DFT results

We ran PET-OMat-S (machine-learned potential) on Ti2MgO4 [Fd-3m] and found that its volume of the unit cell (56 atoms) is 625.2 Å³. We ran r²SCAN+rVV10 on magnesium selenide (MgSe) [R3m] and found that its volume of the unit cell (hexagonal axes, 18 atoms) is 467.5 Å³. We ran PBEsol on ordered Cs0.5Rb0.5PbBr3 [Pmn2_1] and found that its volume of the unit cell is 713.4 Å³, its number of atoms in the cell is 20 and its volume per atom is 35.67 Å³. When GaAlCu2O4 [P-3m1] is calculated with PBE, the volume of the unit cell is 86.38 Å³, the number of formula units Z is 1 and the volume per atom is 10.80 Å³.